DFT results

Sr4AgPSe2 [Cmmm] by r2SCAN => magnetic moment 0.00 μB per formula unit
osmium aluminum oxide (OsAlO₄) [P2₁/c, no. 14] by r2SCAN (remark: other calculations of this phase find no net moment) => magnetic moment 1.04 μB per formula unit
CaSiP2 [P212121] by r2SCAN => magnetic moment 0.00 μB per formula unit
RhBe₃ intermetallic [Pm3̄n, no. 223] by r2SCAN => magnetic moment 0.00 μB per formula unit
Mg4In2O6(O2) [P21/c] by r2SCAN => magnetic moment 0.00 μB per formula unit
Al₂GaInHg₂S₈ [P4̄, no. 81] by HSE06+D3 => magnetic moment 0.00 μB per formula unit
cesium lithium gallium oxide (Cs₂Li₃GaO₄) [Ibam, no. 72] by r2SCAN => magnetic moment 0.00 μB per formula unit
scandium nitride (Sc₄N₃) [C2/m, no. 12] by r2SCAN => magnetic moment 0.00 μB per formula unit
nickel(III) fluoride [R3̄, no. 148] by r²SCAN+rVV10 => magnetic moment 1.0 μB per formula unit
barium copper cadmium antimonide (Ba₃Cu₂Cd₂Sb₄) [P3̄m1, no. 164] by r²SCAN+rVV10 => magnetic moment 0.00 μB per formula unit
Hf₃Ti₂Rh₃ intermetallic [P6₃/mcm, no. 193] by r2SCAN (remark: the magnetic order is undecided) => magnetic moment 1.22 μB per formula unit
manganese nickel telluride (MnNiTe₂) [R3̄m, no. 166] by PBEsol (remark: another spin order may be lower) => magnetic moment 3.29 μB per formula unit
CoNiCuAl₃ intermetallic [Pm, no. 6] by WC => magnetic moment 0.42 μB per formula unit
RbNaTaBr6 [P-31c] by r²SCAN+rVV10 => magnetic moment 1.00 μB per formula unit
bismuth gallium telluride (BiGaTe) [Pnma, no. 62] by r²SCAN+rVV10 => magnetic moment 0.00 μB per formula unit
beryllium telluride [P4/nmm, no. 129] by HSE06+D3 => magnetic moment 0.00 μB per formula unit
Co₂ZnAl₃ intermetallic [P4/mmm, no. 123] by HSEsol (remark: other calculations of this phase find no net moment) => magnetic moment 1.31 μB per formula unit
LuRhBi intermetallic [P6̄2m, no. 189] by r2SCAN => magnetic moment 0.00 μB per formula unit
PdPtNi₂ intermetallic [R3̄m, no. 166] by r²SCAN+rVV10 (remark: another spin order may be lower) => magnetic moment 2.29 μB per formula unit
manganese iridium phosphide (MnIrP₈) [P1̄, no. 2] by PBEsol => magnetic moment 0.00 μB per formula unit
cubic sodium tungsten bronze W₄Na₃O₁₂ [Im3̄, no. 204] by r2SCAN => magnetic moment 0.00 μB per formula unit
manganese aluminium boride MAB phase by r2SCAN (remark: other calculations of this phase find no net moment) => magnetic moment 0.90 μB per formula unit
Ag₆Co intermetallic [R3̄, no. 148] by PBEsol+SOC (remark: another spin order may be lower) => magnetic moment 1.75 μB per formula unit
KMn2O4 [Pm] by r²SCAN+U (remark: the magnetic order is undecided) => magnetic moment 7.0 μB per formula unit